r²SCAN predicts that CaZnS$_2$ (Pna2$_1$, no. 33) has a unit-cell volume of 339.4 Å³ and a number of atoms in the cell of 16.
r²SCAN predicts that NaBeH$_3$ (Pnma, no. 62) has a unit-cell volume (Z = 4) of 203.6 Å³.
HSE gives HfTa$_2$WC$_4$ (Cm, no. 8) a unit-cell volume (Z = 2) of 177.5 Å³.
HSE06+D3 predicts that HfZrTi2S8 (C2/m) has a unit-cell volume (24 atoms) of 507.7 Å³.
r2SCANh predicts that stannite CuZn2GaSe4 (I-42m) has a unit-cell volume (16 atoms) of 355.7 Å³.
r²SCAN predicts that Ca$_3$MgS$_4$ (Cmmm, no. 65) has a unit-cell volume of 346.9 Å³ and a number of formula units Z of 2.
r²SCAN predicts that Sc$_6$Mn$_5$Al$_7$ (P6$_3$/mcm, no. 193) has a unit-cell volume (36 atoms) of 634.0 Å³.
DFT-LDA gives GaP (R-3m) a unit-cell volume (hexagonal axes, Z = 6) of 236.3 Å³.
r2SCAN+rVV10 predicts that TiSi (Cmmm, no. 65) has a unit-cell volume (Z = 2) of 57.34 Å³.
GGA-PBE gives Mo$_2$OsB$_2$ (P4/mbm, no. 127) a unit-cell volume (Z = 2) of 112.3 Å³.
PET-OMAD-S (machine-learned potential) gives InScN$_2$ (P3m1, no. 156) a unit-cell volume of 59.07 Å³, a number of formula units Z of 1 and a volume per atom of 14.77 Å³.
rev-vdW-DF2 predicts that 1T-ZrSe$_2$ has a unit-cell volume (3 atoms) of 75.39 Å³.
GGA-PBEsol gives CSi3O8 (C2) a unit-cell volume (Z = 2) of 282.0 Å³.
r²SCAN gives Sc$_2$RuAu (Fm$\bar{3}$m, no. 225) a unit-cell volume (Z = 4) of 284.0 Å³ and a volume per atom of 17.75 Å³.
PBE+U predicts that Pb$_2$HfMnO$_6$ (P4mm, no. 99) has a unit-cell volume of 132.4 Å³, a number of atoms in the cell of 10 and a volume per atom of 13.24 Å³.
r2SCAN+rVV10 predicts that C2H6O6S2Zn (Cc) has a unit-cell volume (68 atoms) of 687.5 Å³.